r2SCAN+SOC gives Ba2CeO4 [I4/mmm, #139] a magnitude of the valence-band spin splitting of 0.00 meV, a valence-band spin-splitting constant of 0.00 eV Å, a CB spin splitting of 0.00 meV and a conduction band spin splitting parameter αc of 0.00 eV Å.
r2SCAN+SOC gives Hf2RuPdSb2 [I-42d, #122] a magnitude of the valence-band spin splitting of 6 meV, a valence-band spin-splitting constant of 0.18 eV Å and a CB spin splitting of 2 meV.
r2SCAN+SOC gives PbCeAg2Cl8 [P2/m, #10] a magnitude of the valence-band spin splitting of 0.00 meV, a valence-band spin-splitting constant of 0.00 eV Å, a CB spin splitting of 0.00 meV and a conduction band spin splitting parameter αc of 0.00 eV Å.
r2SCAN+SOC gives C7H5NO3S [P21/c, #14] a magnitude of the valence-band spin splitting of 0.00 meV, a valence-band spin-splitting constant of 0.00 eV Å, a CB spin splitting of 0.00 meV and a conduction band spin splitting parameter αc of 0.00 eV Å.